Q: What does r2SCAN give for AgGeS2 in Pmn21?
A: The volume of the conventional unit cell is 174.0 Å³ and the number of atoms in the cell is 8.

Task: estimate the r2SCAN+D3 result for Eu3In2P4 in Pnnm, #58.
Answer: volume of the conventional unit cell (Z = 2) 444.8 Å³ and volume per atom 24.71 Å³